First-principles data

formula & symmetry & case & theory & remark & result \\
\hline
CuIn2PS2 & I-4m2 & self-trapped electron & r2SCAN & no self-trapped carrier was found & polaron self-trapping energy 0.00 eV \\
GaAl3P4 & P-43m & self-trapped electron & r2SCAN & no self-trapped carrier was found & polaron self-trapping energy 0.00 eV \\
C2H4K2N2O5 & P21/c, monoclinic & self-localized hole & r2SCAN+rVV10 & - & polaron self-trapping energy 0.91 eV; level position above the VBM 2.06 eV; lattice distortion energy 1.15 eV \\
RbSbBrF3 & P-1 & self-trapped electron & r2SCAN & - & polaron self-trapping energy 1.51 eV; Ec − Et 3.63 eV; lattice distortion energy 2.12 eV \\
Na3SmBr6 & R-3, rhombohedral & electron self-trapping & r2SCAN+rVV10 & - & polaron self-trapping energy 0.51 eV; Ec − Et 1.23 eV; lattice distortion energy 0.72 eV \\
Zr(HPO4)2·H2O & P21/c, monoclinic & electron self-trapping & r2SCAN+rVV10 & The perfect crystal gains by a distortion that a defect or a carrier set off in another calculation, so it is probably unstable at 0 K, and these numbers are for the undistorted form & polaron self-trapping energy 1.11 eV; Ec − Et 2.42 eV; lattice distortion energy 1.28 eV; hopping barrier 0.27 eV \\
Ag2Ta4O11 & R-3c & self-trapped electron & r2SCAN & no self-trapped carrier was found & polaron self-trapping energy 0.00 eV \\
pyrite-type platinum diarsenide & - & electron self-trapping & r2SCAN & no self-trapped carrier was found & polaron self-trapping energy 0.00 eV \\
TaRuSb & F-43m & self-trapped electron & r2SCAN & no self-trapped carrier was found & polaron self-trapping energy 0.00 eV \\
C17H15CdNO6 & C2/c, monoclinic & self-localized hole & r2SCAN+rVV10 & - & polaron self-trapping energy 0.59 eV; level position above the VBM 1.46 eV; lattice distortion energy 0.87 eV \\